Compound; Symmetry; Method; Result
Sr4Se3; C2/m; r²SCAN; unit-cell volume (14 atoms) 488.0 Å³
FeNbV; #74; r²SCAN; "unit cell volume 170.8 Å³; number of formula units Z 4"
Al₃As₂Sb; #119; PET-OMAD-S (machine-learned potential); unit cell volume (12 atoms) 298.3 Å³
TiV5Si2; P-4m2; r²SCAN; conventional cell volume (Z = 1) 105.8 Å³
orthorhombic BCr₂; -; GGA-PBEsol; "unit cell volume 438.2 Å³; number of formula units Z 16"
BaI₃K; #127; r²SCAN; "volume of the conventional unit cell 549.7 Å³; number of formula units Z 2"
FeNb₃Ni; #69; GGA-PBEsol; "unit cell volume 607.9 Å³; number of atoms in the cell 40"
AgF₆LiNa; #163; SevenNet-l3i5 (machine-learned potential); "unit cell volume 247.8 Å³; number of formula units Z 2"